Calculated properties

Q: What does r2SCAN+rVV10 give for the neutral B vacancy (V<sub>B</sub>) in ScRh<sub>2</sub>NiB [P4/mmm] (30-atom cell, chemical potentials of the pure elements) (remark: doubtful: it includes the strain energy of another functional's geometry)?
A: The defect formation energy is 1.29 eV.

Task: estimate the r2SCAN with HSE06 band edges result for Cd vacancy in Ca9CdO10 [C2/m] (remark: further charges may be stable).
Answer: zero-phonon line (ZPL) for electron capture at q = -1 3.62 eV, relaxation energy for electron capture in charge state -1 0.80 eV, average phonon energy for electron capture in charge state -1 51 meV, lower bound on the electron–phonon coupling strength (Huang–Rhys S) for electron capture at defect charge -1 15.6, classical ΔE<sub>b</sub> for nonradiative electron capture at charge -1 2.50 eV and PL peak position for radiative electron capture by the -1 charge state 2.82 eV

Task: estimate the r2SCAN+rVV10 shifted to the HSE06 gap result for CsCuBrCl [Cmcm].
Answer: n(0) 1.83, optical dielectric constant 3.33, n(589 nm) 1.87, Δn(λ → ∞) 0.052, birefringence value (Δn) at λ = 589 nm 0.064 and Abbe number (ν<sub>d</sub>) 24

Task: estimate the r2SCAN result for HfCu<sub>4</sub>ZnAl<sub>2</sub> [R-3m].
Answer: total DOS at the Fermi energy calculated with SOC 0.38 per eV per atom and E<sub>coh</sub> (SOC) 4.01 eV/atom

Task: estimate the r2SCAN + spin-orbit coupling result for CoNi<sub>2</sub>CuN [P4/mmm].
Answer: magnetic polarization J (spin only) 0.52 T

Task: estimate the r2SCAN+rVV10 result for C<sub>13</sub>H<sub>14</sub>OS [P-1].
Answer: mean Bader effective charge Q<sub>B</sub> of C 0.04 e, mean Bader effective charge Q<sub>B</sub> of H 0.04 e, mean Bader effective charge Q<sub>B</sub> of O -1.16 e and mean Bader effective charge Q<sub>B</sub> of S 0.11 e

Q: What does the Boltzmann equation for a metal (r2SCAN, scaled by Ziman's formula, with PBEsol's spin-orbit correction) give for Sn<sub>2</sub>Te<sub>2</sub>Se [R-3m]?
A: The electrical resistivity due to phonon scattering at 77 K in the Ziman approximation, using r2SCAN with any correction for spin-orbit interaction is 25.94 μΩ-cm.

Task: estimate the r2SCAN with HSE06 band edges result for ZrAg on GaN(0001) (remark: this method failed its lab check).
Answer: Schottky barrier to the conduction band 1.50 eV and Schottky barrier to the valence band 1.65 eV